Sr$_2$RuIrIn$_4$ (No. 38), recoil-free γ-ray resonance absorption by ruthenium-99 / r²SCAN / isomer shift against Ru metal (Ru): -0.42 mm/s / quadrupole coupling (Ru): -0.40 mm/s / field gradient Vzz (Ru): -5.20 ×10²¹ V/m² / field gradient's asymmetry (Ru): 0.14
NbRuAs (No. 189), recoil-free γ-ray resonance absorption by ruthenium-99 / r²SCAN / isomer shift against Ru metal (Ru): -0.48 mm/s / quadrupole coupling (Ru): 0.30 mm/s / field gradient Vzz (Ru): 3.86 ×10²¹ V/m² / field gradient's asymmetry (Ru): 0.10